Computed values

## NaCl-type CCr, (110) plane strained biaxially by +1.6%, remaining dimensions unchanged
r²SCAN results
computed E_g: 0.00 eV

## PtS9SeSn4 in #8
rVV10 results
computed E_g: 0.87 eV

## PdCrF6 in P-1
HSE06 results
computed E_g: 2.30 eV

## Ba8O24Sb5Sc3 in #221
r²SCAN results
computed E_g: 2.25 eV